Calculated properties

a learned potential, quasi-harmonic to first order, on a structure that the potential relaxed and DFT didn't predicts that Hf2Pt2SnGe in R3m has a mean linear thermal expansion at 300 K by a learned potential of 6.5 10⁻⁶/K, a mean linear thermal expansion from 300 to 1000 K by a learned potential of 6.7 10⁻⁶/K, a mean Grüneisen parameter at 300 K by a learned potential of 1.57, a thermal pressure coefficient at 300 K by a learned potential of 3.11 MPa/K, a thermal expansion along a at 300 K by a learned potential of 6.5 10⁻⁶/K and a thermal expansion along b at 300 K by a learned potential of 6.5 10⁻⁶/K.
a learned potential, quasi-harmonic to first order, on a structure that the potential relaxed and DFT didn't predicts that cubic TiC has a mean linear thermal expansion at 300 K by a learned potential of 5.4 10⁻⁶/K, a mean linear thermal expansion from 300 to 1000 K by a learned potential of 7.0 10⁻⁶/K, a mean Grüneisen parameter at 300 K by a learned potential of 1.52, a thermal pressure coefficient at 300 K by a learned potential of 4.20 MPa/K, a thermal expansion along a at 300 K by a learned potential of 5.4 10⁻⁶/K and a thermal expansion along b at 300 K by a learned potential of 5.4 10⁻⁶/K. In experiments on it, the linear thermal expansion coefficient is 7.74 10⁻⁶/K (NaCl type, ceramic, 293 to 1273 K) and the linear thermal expansion coefficient is 7.4 10⁻⁶/K (fcc).